1. In in R-3m, #166: GGA-PBEsol cell volume V (hexagonal axes) 76.99 Å³, number of atoms in the cell 3
2. CsBrF in I4/mmm, #139: r2SCAN+rVV10 conventional cell volume 357.1 Å³, number of atoms in the cell 12, volume per atom 29.76 Å³
3. hexagonal Lu2O3: GGA-PBEsol (remark: doubtful) conventional cell volume (Z = 1) 62.50 Å³
4. niobium beryllium boride Nb3Be3B in Fd-3m, #227: r²SCAN cell volume V (Z = 16) 1436 Å³
5. magnesium cadmium zinc selenide MgCdZnSe3 in P63mc, #186: PBEsol+U unit cell volume (Z = 2) 304.8 Å³
6. AuAlBr4 in R-3m: PBE+D3(BJ) unit cell volume (hexagonal axes) 451.7 Å³, number of formula units Z 3, volume per atom 25.09 Å³
7. thorium palladium hydride ThPd2H2 in P6/mmm, #191: MS2 volume of the conventional unit cell 66.25 Å³, number of formula units Z 1, volume per atom 13.25 Å³
8. Nb2CuS5O in P1, #1: r2SCAN+rVV10 unit cell volume (9 atoms) 186.9 Å³, volume per atom 20.76 Å³